Simulation summary

Task: estimate the DFT-HSE06 result for TiCl<sub>3</sub> (titanium chloride) [#15].
Answer: calculated energy gap 2.58 eV